According to r2SCAN, harmonic, Zn2VN3 in Cmc21, #36 has an upper-to-lower edge frequency ratio of the lowest phonon band gap (r2SCAN, 1 if no gap) of 1.04, a r2SCAN zero-point vibrational energy of 71.8 meV/atom and a vibrational entropy S_vib at 298 K (r2SCAN) of 112.2 J/(mol K).